Values from experiment

Experiments find that PbWO4 (H0_4, I41/a, Z = 4) has a cell volume of 357.3 Å³.